compound  symmetry  theory  result
Ba3Ta2Se9  P21/c  LAK  unit cell volume 1723 Å³; number of formula units Z 4
SrIrSi  I4_1md, #109  DFT-r2SCAN  unit cell volume 264.7 Å³; number of formula units Z 4
Lu3C  P-3m1, #164  r2SCAN+D4  unit cell volume (Z = 2) 182.2 Å³
Be2SiAs2I2  P-4m2, #115  HSE06+D3  conventional cell volume 159.7 Å³; number of atoms in the cell 7